Formula  Space group  Method  Unit-cell volume (Z = 4) [Å³]  Volume per atom [Å³]
Cu2SnS3  Cc  DFT (r2SCAN)  479.3  19.97